Simulation summary

With r2SCAN, we obtain for Ca2MgAg5 (I4/mmm, No. 139) an absorptive part of the interband relative permittivity at 0.5 eV of 74, an absorptive part of the interband relative permittivity at 0.75 eV of 45, an absorptive part of the interband relative permittivity at 1 eV of 25, an absorptive part of the interband relative permittivity at 1.25 eV of 17, an absorptive part of the interband relative permittivity at 1.5 eV of 13 and an absorptive part of the interband relative permittivity at 2 eV of 9.2.

With HSE06, we obtain for LaCuOS (P4/nmm) a formation enthalpy of -2.23 eV/atom.

With r²SCAN with HSE06 band edges, we obtain for a carbon atom occupying an oxygen lattice site in BaGe2O5 (Cmce, No. 64) (Wyckoff position 8f (0, 0.17, 0.4), at the chemical potential limit most favorable to the defect) a formation energy in the +2 charge state with the Fermi level at the valence band maximum of -0.06 eV.

With HSE06+D3, we obtain for Ga15SbS16 (P3m1, No. 156) a volume of 21.4 Å3/atom.

With PET-MAD-S 1.6+D3(BJ) (machine-learned potential), we obtain for CaPbF6 (R-3) a volume of 12.3 Å3/atom.

With PET-OMAD-S (machine-learned potential), we obtain for a neutral missing tantalum atom (next to 4 Ta and 4 Ti) in TiTa3 (P4/mmm, No. 123) (32-atom simulation cell, Ti-rich chemical potentials) a defect formation energy of 2.48 eV.

With r²SCAN+rVV10, we obtain for RbNa2NpCl6 (R3) a volume of 28.8 Å3/atom.

Calculations on La2FeIr3As4 (P-4m2, No. 115) with r2SCAN yield a volume of 18.8 Å3/atom.

With r2SCAN, we obtain for BiSc4Te2Se (P2/m, No. 10) a real permittivity ε′ at 633 nm of 2.9 and an absorptive part ε2 of the complex permittivity for 633 nm light of 8.2.

With HSE06, we obtain for CaCu2Se2 (P-3m1, No. 164) a volume of 19.9 Å3/atom.

Calculations on Ta4Nb3 (R-3m, No. 166) with r2SCAN yield a K0 of 191 GPa.

Calculations on Sr3AlN3 (P6_3/m, No. 176) with r2SCAN yield a formation enthalpy of -0.97 eV/atom.

With r2SCAN, we obtain for a (11-20) slab of RuAgCu2 (P3m1, No. 156) (8.0 Å thick) (remark: doubtful) an E_surf of 1.55 J/m2.

With r2SCAN, we obtain for Sc4C2As (Cmcm, No. 63) a K0 of 121 GPa.

With r²SCAN+rVV10, we obtain for Si0.67B0.33O0.956N0.586 glass (remark: a learned potential made the glass) a vibrational specific heat (harmonic, T = 100 K) of 0.227 kJ/(kg K), a vibrational specific heat (harmonic, T = 150 K) of 0.383 kJ/(kg K), a vibrational specific heat (harmonic, T = 200 K) of 0.523 kJ/(kg K), a vibrational specific heat (harmonic, T = 250 K) of 0.646 kJ/(kg K), a vibrational specific heat (harmonic, T = 300 K) of 0.752 kJ/(kg K) and a vibrational specific heat (harmonic, T = 400 K) of 0.918 kJ/(kg K).

Calculations on Ba2Au3In4Bi (P-4m2) with r2SCAN yield a DOS at the Fermi level (SOC included) of 0.41 per eV per atom.

Calculations on SrAg2Ga (Pnma, No. 62) with r2SCAN yield an unscreened free-electron (Drude) plasma energy of 2.66 eV, a smallest principal value of unscreened ħω_p of 1.93 eV, a position of the lowest plasmon resonance of 8.58 eV, a plasmonic figure of merit −ε′/ε″ at 633 nm of 0.23, a percentage of solar radiation absorbed by an opaque slab of 38 % and a visible transmittance T_vis at a film thickness of 10 nm of 22 %.

Calculations on Li2MgPaTe4 (P2/m, No. 10) with HSE06 yield a calculated lowest direct bandgap of 1.58 eV.

Calculations on YbNiB4 (Pbam, No. 55) with r2SCAN yield an average QTAIM charge of Yb of 1.56 e, an average QTAIM charge of Ni of 0.25 e and an average QTAIM charge of B of -0.45 e.

Calculations on SbAs3Te6 (P2_1/m, No. 11) with r²SCAN+rVV10 shifted to the HSE06 gap yield a calculated onset–gap separation (E_onset − E_gap) of 0.16 eV, a direct absorption onset at α = 10 μm⁻¹ of 1.17 eV, an α at 589 nm (direct transitions only) of 72 per μm and an ideal solar cell efficiency for a 0.5 μm thick absorber with direct absorption only of 19.4 %.

With SevenNet-0 (machine-learned potential), we obtain for Ga6PAs5 (C2, No. 5) (+3% uniaxial deformation along [100], cell otherwise fixed) a total energy per atom referenced to zero strain of 6.234 meV atom⁻¹ and an axial stress under uniaxial loading (tensile positive) of 2.809 GPa.

Calculations on PdSb2 (Pa-3) with r2SCAN yield a λ⟨ω²⟩ (r2SCAN) of 61 meV², an Allen-Dynes logarithmic average frequency ωln calculated with the r2SCAN functional of 11.5 meV and a Bc(0 K) of 0 mT.

With r2SCAN, we obtain for SrCrF6 (R-3m, No. 166) a net magnetization of 0.25 μB per atom.

Calculations on YO (P-3m1, No. 164) with r²SCAN+rVV10 yield an interstitial electron count per f.u. of 0.35.

Calculations on Rh4P4Se3S (R3, No. 146) with PBEsol (remark: doubtful) yield a me* of 1.05 m0.

Calculations on K2PdF5 (P4/mmm) with r2SCAN yield a me* (DOS) of 9.5 m0, a 300 K effective density of conduction-band states NC of 7.4e+20 cm⁻³, a splitting between the lowest CB and the next like-spin CB of 0.00 eV, a mh* of 0.49 m0, a hole DOS effective mass of 4.4 m0 and an effective DOS Nv (T = 300 K) of 2.3e+20 cm⁻³.

Calculations on CoP/ZnO(000-1) with r²SCAN with HSE06 band edges (remark: this method failed its lab check) yield an n-type Schottky barrier height of -0.12 eV and a p-type Schottky barrier height of 2.62 eV.

Calculations on FrBr2 (I4/mmm, No. 139) with r²SCAN+rVV10 yield a square root of the per-axis mean-square displacement (MSD) of Fr at 0 K of 0.048 Å and a square root of the per-axis mean-square displacement (MSD) of Br at 0 K of 0.060 Å.

With PBE+U, we obtain for ErBiW2O9 (Pnma, No. 62) a formation enthalpy of -2.48 eV/atom.

Calculations on a strontium atom occupying a silver lattice site in K2AgSb (Cmcm, No. 63) (at the allowed chemical potentials that minimize its formation energy) with r²SCAN+rVV10 with HSE06 band edges (remark: further charges may be stable) yield a formation energy in the +1 charge state with the Fermi level at the valence band maximum of 0.64 eV and a formation energy in the -1 charge state with the Fermi level at the valence band maximum of 3.97 eV.

Calculations on SrGe2O3S2 (P2_1/c, No. 14) with r2SCAN yield a shear modulus of elasticity of 21.5 GPa, a modulus of elasticity in tension of 55.3 GPa, a Poisson's ratio of 0.29, a volumetric mass density of 3.85 g/cc, a bulk modulus of 41.3 GPa and a universal elastic anisotropy index of 0.76. In the lab, SrGe2O3S2 (monoclinic) shows a density of 3.882 g/cm³ (calculated from X-ray cell).

Calculations on HfPtSn (F-43m) with r2SCAN yield a K0 of 153 GPa.